{"formula": "Mg8NiAg2", "sg": "C2/m, #12", "xc": "r²SCAN", "mean Bader charge (Mg) [e]": 1.38, "mean Bader charge (Ni) [e]": -4.49, "mean Bader charge (Ag) [e]": -3.29}